Computed values

Measurements on BaSnS3 (monoclinic) find a density of 4.14 g/cm³ (experimental).
Q: What does r2SCAN+rVV10 give for BaSnS3 (Pnma)?
A: The energy above hull is 0.0 meV/atom, the cohesive energy is 4.36 eV/atom, the density is 4.79 g/cm³ and the formation energy with spin-orbit coupling is -1.370 eV/atom.

Q: What does r2SCAN give for Y6MgIn5 (Cmmm, no. 65)?
A: The resistivity times mean free path along worst axis is 37.7 ×10⁻¹⁶ Ω m².